Calculated properties

With r2SCAN+rVV10, we obtain for SrCoOSe in P63mc a volume of the unit cell of 157.7 Å³ and a number of formula units Z of 2.
With r²SCAN, we obtain for RbIrF5 in C2/c a volume of the unit cell of 464.0 Å³ and a number of atoms in the cell of 28.
With r²SCAN, we obtain for TaCuGe in P63/mmc a volume of the unit cell of 87.69 Å³ and a number of atoms in the cell of 6.
Calculations on PdPb2 in I4/mcm with LAK yield a volume of the unit cell of 318.4 Å³ and a number of atoms in the cell of 12.
Calculations on NaScTi2O6 in R3 with MACE-MPA-0 (machine-learned potential) yield a volume of the unit cell (hexagonal axes) of 338.8 Å³ and a number of formula units Z of 3.
With r2SCAN+rVV10, we obtain for C6H10Br4FeN2 in P21/m a volume of the unit cell (46 atoms) of 605.8 Å³.
With r2SCAN+rVV10, we obtain for Cs2Sb2B2O7 in P-3m1 a volume of the unit cell of 208.9 Å³ and a number of atoms in the cell of 13.
Calculations on Rb2GeBr6 in Fm-3m with r²SCAN yield a volume of the unit cell of 1176 Å³, a number of atoms in the cell of 36 and a volume per atom of 32.68 Å³.
Calculations on GaAlS3 in P31c with r²SCAN yield a volume of the unit cell of 1463 Å³ and a number of formula units Z of 14.
With r2SCAN+rVV10, we obtain for ullmannite-type IrSbS a volume of the unit cell (Z = 4) of 221.8 Å³.
Calculations on NiPd2Zn in Fm-3m with optB88-vdW yield a volume of the unit cell (Z = 4) of 220.3 Å³.
With PET-MAD-S 1.6 (machine-learned potential), we obtain for SrSF in C2/m a volume of the unit cell of 237.2 Å³ and a number of formula units Z of 4.